La2CuPtO6 (space group P21/m)
functional: r2SCAN meta-GGA
electron effective mass along the b axis: 1.3 m_e
conduction-band effective mass along a: 1.4 m_e
out-of-plane (⊥ ab) electron effective mass m*: 15 m_e

Ca3S2Cl2 (space group C2/m)
functional: r²SCAN+rVV10
electron effective mass along the b axis: 0.37 m_e
electron effective mass in a direction tilted 11 degrees from the a axis: 0.60 m_e
electron effective mass at 11° from the normal to the ab plane: 3.5 m_e

RbCdAsCl6 (space group P312)
functional: r²SCAN+rVV10
ab-plane effective electron mass: 2.0 m_e
electron effective mass along [001]: 1.4 m_e

BrF (space group P212121)
functional: r²SCAN+rVV10
electron effective mass along the b axis: 2.7 m_e
conduction-band effective mass along a: 2.8 m_e
electron effective mass along [001]: 10 m_e

CaScAlSiO6 (space group C2)
functional: r2SCAN meta-GGA
electron effective mass along [001]: 2.9 m_e
conduction-band effective mass along the bc-plane normal: 6.9 m_e
electron effective mass along the b axis: 7.7 m_e

Cs2NaTlAs2 (space group Ibam)
functional: r²SCAN+rVV10
electron effective mass along [001]: 0.33 m_e
conduction-band effective mass along a: 0.99 m_e
electron effective mass along the b axis: 4.2 m_e

RbTl2BrF2 (space group P21/m)
functional: r²SCAN+rVV10
electron effective mass along the b axis: 0.51 m_e
electron effective mass at 5° from [10−1]: 0.86 m_e
electron effective mass at 3° from [101]: 1.4 m_e

argyrodite-type Ag8TiS6
functional: r2SCAN meta-GGA
electron effective mass along [001]: 0.27 m_e
electron effective mass along the b axis: 0.28 m_e
conduction-band effective mass along a: 0.32 m_e

Tl2Ag2USe4 (space group C2/m)
functional: r²SCAN+rVV10
electron effective mass along the b axis: 2.6 m_e
electron effective mass at 23° from [101]: 4.0 m_e
electron effective mass at 6° from [10−1]: 5.2 m_e

BaTh2S5 (space group P21/c)
functional: r²SCAN+rVV10
electron effective mass at 5° from [10−1]: 0.81 m_e
electron effective mass along the b axis: 0.86 m_e
electron effective mass at 14° from [101]: 1.0 m_e

Be2(BO3)Cl (space group R-3c)
functional: r2SCAN meta-GGA
ab-plane effective electron mass: 0.52 m_e
electron effective mass along [001]: 0.50 m_e

Sb2O3 (space group C2/m)
functional: r²SCAN+rVV10
electron effective mass at 10° from the normal to the bc plane: 0.25 m_e
conduction-band effective mass normal to that direction: 0.80 m_e

C26H28N6 (space group P-1)
functional: r²SCAN+rVV10
electron effective mass at 11° from the b axis: 2.3 m_e
electron effective mass at 12° from the normal to the bc plane: 5.9 m_e
out-of-plane (⊥ ab) electron effective mass m*: 37 m_e

Sr4MnF10 (space group I4/m)
functional: r²SCAN+U
ab-plane effective electron mass: 0.56 m_e
electron effective mass along [001]: 0.55 m_e

Li4RaBi2 (space group R-3m)
functional: r²SCAN+rVV10
ab-plane effective electron mass: 0.44 m_e
electron effective mass along [001]: 0.26 m_e

LuSb2O4Cl (space group P4/mmm)
functional: r2SCAN meta-GGA
ab-plane effective electron mass: 0.27 m_e
electron effective mass along [001]: 0.36 m_e